{"formula": "aluminum arsenate (AlAsO4)", "sg": "P2/c", "xc": "GGA-PBEsol", "ΔEf [eV atom⁻¹]": -2.0, "experiment": "AlAsO4 (P3121): formation enthalpy -2.4721 eV/atom (298.15 K)"}
{"formula": "Mg8RhZn2 intermetallic", "sg": "C2/m", "xc": "r²SCAN", "ΔEf [eV atom⁻¹]": -0.1}
{"formula": "AuPa(PO4)2", "sg": "C2/m", "xc": "r²SCAN", "ΔEf [eV atom⁻¹]": -2.5}
{"formula": "WTi3C4", "sg": "P-6m2", "xc": "AM05", "ΔEf [eV atom⁻¹]": -0.1}
{"formula": "LaZnAsN", "sg": "R3m", "xc": "r²SCAN", "ΔEf [eV atom⁻¹]": -0.9}
{"formula": "Cs3AgZnGaSb3", "sg": "Pmn2_1", "xc": "HSE06+D3", "ΔEf [eV atom⁻¹]": -0.4}
{"formula": "K2PbCdCl6", "sg": "P4mm", "xc": "r²SCAN+rVV10", "ΔEf [eV atom⁻¹]": -1.7}
{"formula": "Fr4SnTe4 (francium tin telluride)", "sg": "P-43m", "xc": "r²SCAN+rVV10", "ΔEf [eV atom⁻¹]": -1.0}
{"formula": "ordered ScSe0.5S0.5", "sg": "R-3m", "xc": "MS-PBEl", "ΔEf [eV atom⁻¹]": -1.7}
{"formula": "Ba4Mn2O7 (barium manganese oxide)", "sg": "Cmce", "xc": "r²SCAN+U", "ΔEf [eV atom⁻¹]": -2.7}
{"formula": "LaAg3Zn2", "sg": "P6/mmm", "xc": "r²SCAN", "ΔEf [eV atom⁻¹]": -0.2}
{"formula": "Nb6NiGa intermetallic", "sg": "Pm-3", "xc": "GGA-PBEsol", "ΔEf [eV atom⁻¹]": -0.1}
{"formula": "Sr2Mg2ZnHg3Si4", "sg": "Cm", "xc": "HSE", "ΔEf [eV atom⁻¹]": -0.2}
{"formula": "MgScNi4 intermetallic", "sg": "F-43m", "xc": "MACE-MPA-0 (machine-learned potential)", "ΔEf [eV atom⁻¹]": -0.4}
{"formula": "MgCd2Hg2Se5 (magnesium cadmium mercury selenide)", "sg": "R3m", "xc": "BEEF-vdW", "ΔEf [eV atom⁻¹]": -0.5}
{"formula": "NaLiMnO3", "sg": "C2/m", "xc": "r²SCAN+U", "ΔEf [eV atom⁻¹]": -2.0}
{"formula": "NiSiSb", "sg": "P2_1/c", "xc": "r²SCAN", "ΔEf [eV atom⁻¹]": -0.1}
{"formula": "La2IrPt4Ga3", "sg": "P-4m2", "xc": "r²SCAN", "ΔEf [eV atom⁻¹]": -0.9}
{"formula": "PrScOS2", "sg": "P4/nmm", "xc": "GGA-PBEsol", "ΔEf [eV atom⁻¹]": -2.5}
{"formula": "ScPdAgIn intermetallic", "sg": "F-43m", "xc": "r²SCAN", "ΔEf [eV atom⁻¹]": -0.6}
{"formula": "SrAgSbSe3", "sg": "P2_1/m", "xc": "WC", "remark": "doubtful: it includes the strain energy of another functional's geometry", "ΔEf [eV atom⁻¹]": -0.8}
{"formula": "TlCdInBr6 (thallium cadmium indium bromide)", "sg": "P312", "xc": "GGA-PBEsol", "ΔEf [eV atom⁻¹]": -1.0}
{"formula": "Ag5Pd5Sn2 intermetallic", "sg": "Pmm2", "case": "ordered Pmm2 structure with 58% unlike-atom pairs", "xc": "WC", "remark": "doubtful: it includes the strain energy of another functional's geometry", "ΔEf [eV atom⁻¹]": -0.2}
{"formula": "indium(III) chloride (InCl3)", "sg": "C2/m", "xc": "HSEsol", "ΔEf [eV atom⁻¹]": -1.3, "experiment": "formation enthalpy -128.4 kcal/mol (298 K)"}